Computed values

r²SCAN predicts that cubic Hf$_3$InB (hafnium indium boride) (Pm-3m, No. 221) has a reflectivity (450 nm) of 55 %, a reflectivity (550 nm) of 46 %, a reflectivity (633 nm) of 47 % and a reflectivity (650 nm) of 48 %.